Calculated properties

1. trigonal InN₂Sc [P3m1]: LAK volume of the conventional unit cell 61.87 Å³, number of formula units Z 1